DFT results

With DFT (r2SCAN), we obtain for O on N's site next to interstitial O in β-Si3N4 [P63/m] (remark: the host may rearrange around O_N(-1); the host may rearrange around O_i(-2)) an E_bind for (O_{N}–O_{i})^{-3} formed from O_{N}^{-1} + O_{i}^{-2} (energy released on pairing) of 0.05 eV.

Calculations on LaNiAl4Ge2 [#166] with DFT (r2SCAN) yield an imaginary part of the interband dielectric function at 3 eV of 13 and an imaginary part of the interband dielectric function at 5 eV of 10.

Calculations on the 2D heterostructure AlOCl/SnSe2 with r²SCAN+rVV10 with HSE06 band edges (remark: this method failed a lab check: barrier for holes) yield an E_v(SnSe2) - E_v(AlOCl) of 2.40 eV.

Calculations on CsLiReCl6 [#149] with r²SCAN+rVV10 yield a principal EFG component V_zz at the Cl site of 14.8 ×10²¹ V/m², a quadrupole asymmetry parameter for chlorine of 0.16, an abs(C_Q) for Cl of 29.3 MHz and a highest nuclear quadrupole resonance frequency of chlorine of 14.7 MHz.